Task: estimate the r2SCAN meta-GGA result for Y8PtZn2 (C2/m).
Answer: volume 27.0 Å³/atom

Task: estimate the r2SCAN meta-GGA result for HfVAu4 (P4/mmm).
Answer: volume 17.6 Å³/atom

Task: estimate the r2SCAN meta-GGA result for Zn2Ti3O8 (zinc titanium oxide) (Pc).
Answer: energy of formation -2.77 eV/atom

Q: What does Boltzmann equation in r2SCAN give for AcSiSe3 (P2_1/c)?
A: The share of the lattice thermal conductivity that is tunnelling between modes at 300 K by the Boltzmann equation in r2SCAN is 8.67 %, the ratio of the best direction's lattice thermal conductivity to the worst's at 300 K by the Boltzmann equation in r2SCAN is 1.31, the lattice thermal conductivity in r2SCAN at 300 K in the worst direction is 1.12 W/(m K), the mean width of the phonons, as a share of their frequency, at 300 K by the Boltzmann equation in r2SCAN is 1.73 % and the mean lattice thermal conductivity at 300 K by the Boltzmann equation in r2SCAN is 1.35 W/(m K).

Task: estimate the r2SCAN + spin-orbit coupling result for the Cr-Pt compound CrPt8 (I4/mmm).
Answer: magnetic anisotropy constant 3.49 MJ/m³, magnetic anisotropy energy 3.0 meV per magnetic atom, magnetic anisotropy field 42 T, magnetic hardness parameter 9.94, bound on the energy product 9 kJ/m³ and spin magnetisation 0.21 T

Task: estimate the r2SCAN+rVV10 result for TiN(001) on LiTaO3(10−10) (lithium niobate structure) (remark: this method failed a lab check: a work of adhesion's change between two substrates).
Answer: work of separation 1.16 J/m², work of adhesion (at most twice the metal's surface energy) 1.16 J/m² and contact angle 110 degrees

Task: estimate the r2SCAN meta-GGA result for Ta–Ni–W–B glass (38 at.% Ta, 26 at.% Ni, 14 at.% W and 22 at.% B) (remark: a learned potential made the glass).
Answer: Kubo-Greenwood resistivity at 300 K 179 μΩ cm

Q: What does HISS give for KCaYF6 (P-6)?
A: The transverse speed of sound in a polycrystal is 3.180 km/s and the elastic Debye temperature is 446.3 K.

Q: What does r2SCAN+rVV10 give for CsNpAu2Sb2 (cesium neptunium gold antimonide) (P-3m1)?
A: The net moment is 0.68 μB/atom.

Task: estimate the HSE06 hybrid DFT result for mottramite (PbCuVO4(OH)).
Answer: calculated band gap 3.68 eV

Task: estimate the r2SCAN meta-GGA result for Li8TeSe3O16 (P2).
Answer: energy of formation -1.52 eV/atom

Q: What does r2SCAN+rVV10 give for HfTiSe4 (C2/m)?
A: The exfoliation energy is 20.0 meV/Å², the exfoliation energy is 77 meV/atom, the layer ionisation energy is 5.58 eV and the layer electron affinity is 5.41 eV.

Task: estimate the r2SCAN meta-GGA result for SrMgGaSn2 (I-4m2).
Answer: states at the Fermi level per eV per atom of its element (Sr 4d) 0.24, states at the Fermi level per eV per atom of its element (Ga 4s) 0.11, states at the Fermi level per eV per atom of its element (Ga 4p) 0.21, states at the Fermi level per eV per atom of its element (Sn 5s) 0.053 and states at the Fermi level per eV per atom of its element (Sn 5p) 0.44

Q: What does r2SCAN+rVV10 give for V3Co4Ge2Si2 (Immm)?
A: The density of states within about 0.4 eV of the Fermi level is 0.833 states/eV per atom.

Task: estimate the DFT (PBEsol) result for the La-Ir-Ga compound LaIrGa3 (I4mm).
Answer: lattice constant a 4.291 Å, lattice constant c 10.54 Å, density 9.243 g/cm³ and mean distance to the nearest neighbour 2.606 Å

Q: What does r2SCAN+rVV10 give for YH2(110) with an In(110) overlayer, fit 4?
A: The work of separation is 1.39 J/m², the shortest distance across is 2.45 Å and the contact potential is 2.38 eV.